DFT results

IrNaS₂ (R-3m) | r2SCAN | magnetic moment per formula unit 0.00 μB
Ta₂BaSe₄ (Pbcm) | optB88-vdW | total magnetic moment per formula unit 0.00 μB